Calculated properties

| compound | space group | functional | hull distance [meV atom⁻¹] | cohesive energy (E_coh) [eV/atom] | D(E_F) [per eV per atom] | band value of the electronic specific heat coefficient [mJ/(mol K²)] | mass per unit volume [g/cm^3] | ΔE_f with SOC [eV/atom] |
|---|---|---|---|---|---|---|---|---|
| Y2NiPt3Ge4 | P-4m2 | r²SCAN | 24 | 5.42 | 0.59 | 13.9 | 10.33 | -0.866 |
| Sn3SbTe4 | I4/mmm | r2SCAN+rVV10 | 56 | 3.09 | 0.32 | 6.08 | 6.52 | -0.174 |
| Yb2Cu2Al | Immm | r²SCAN | 0.0 | 3.43 | 0.85 | 10.00 | 8.45 | -0.367 |
| PdPtCu | I4mm | r²SCAN | 23 | 4.66 | 1.15 | 8.10 | 14.5 | -0.106 |